Computed values

Calculations on Cr3Pt5 (space group Cmmm) with r²SCAN yield a d(log moment)/d(log volume) of 0.82 and a B of 213 GPa.
Calculations on TaAsPCl13 (space group Cmc21) with r2SCAN+rVV10 yield a tantalum 5d occupation number per atom of 3.2, an arsenic 4s occupation number per atom of 1.8, a mean energy of the filled arsenic 4s states measured from the valence band edge of -8.96 eV, an arsenic 4p occupation number per atom of 2.3, a phosphorus 3p occupation number per atom of 2.5 and a chlorine 3p occupation number per atom of 5.3.